{"formula": "SrPd4Au8", "sg": "No. 139", "xc": "r²SCAN", "distance to the convex hull [meV/atom]": 23, "cohesive energy E_c [eV per atom]": 3.79, "DOS at the Fermi level [per eV per atom]": 0.34, "band-structure Sommerfeld coefficient γ_band [mJ/(mol K²)]": 10.5, "crystallographic density D_x [g/cm³]": 14.52, "E_form (SOC) [eV per atom]": -0.279}
{"formula": "DyCo2Ge2", "sg": "No. 139", "case": "(100) surface, film thickness 3.9 Å", "xc": "PBEsol+DMFT", "γ [mJ/(mol K²)]": 15.305}
{"formula": "ErPt2Si", "sg": "Pnma", "xc": "r²SCAN", "remark": "4f levels left out", "distance to the convex hull [meV/atom]": 0.0, "DOS at the Fermi level [per eV per atom]": 0.35, "band-structure Sommerfeld coefficient γ_band [mJ/(mol K²)]": 3.32, "crystallographic density D_x [g/cm³]": 14.21, "E_form (SOC) [eV per atom]": -1.244}
{"formula": "Ca3PdZn8", "sg": "No. 166", "xc": "r²SCAN", "distance to the convex hull [meV/atom]": 3, "cohesive energy E_c [eV per atom]": 2.21, "DOS at the Fermi level [per eV per atom]": 0.43, "band-structure Sommerfeld coefficient γ_band [mJ/(mol K²)]": 12.2, "crystallographic density D_x [g/cm³]": 5.73}
{"formula": "silicon yttrium calcium oxide glass (Y/(Si+Y+Ca) = 0.36, Ca/(Si+Y+Ca) = 0.09)", "xc": "r2SCAN+rVV10", "remark": "a learned potential made the glass", "S_vib(300 K) [k_B per atom]": 2.06, "ZPVE [meV/atom]": 86.2}
{"formula": "EuNiGeH2", "sg": "P63/mmc", "xc": "r²SCAN", "distance to the convex hull [meV/atom]": 9, "cohesive energy E_c [eV per atom]": 3.63, "DOS at the Fermi level [per eV per atom]": 0.59, "band-structure Sommerfeld coefficient γ_band [mJ/(mol K²)]": 6.90, "crystallographic density D_x [g/cm³]": 7.47}
{"formula": "Zr3Cu4Sn6", "sg": "No. 139", "xc": "r²SCAN", "distance to the convex hull [meV/atom]": 78, "cohesive energy E_c [eV per atom]": 4.24, "DOS at the Fermi level [per eV per atom]": 0.26, "band-structure Sommerfeld coefficient γ_band [mJ/(mol K²)]": 8.1, "crystallographic density D_x [g/cm³]": 8.09, "E_form (SOC) [eV per atom]": -0.228}
{"formula": "NiAl2Se", "sg": "No. 166", "xc": "a learned potential, harmonic, on a structure that the potential relaxed and DFT didn't", "MLIP ratio of the top to the bottom of the first phonon gap (1 if gapless)": 1, "zero-point energy from a machine-learned potential [meV/atom]": 39.5, "MLIP vibrational entropy S_vib at 298 K [J/(mol K)]": 116.8}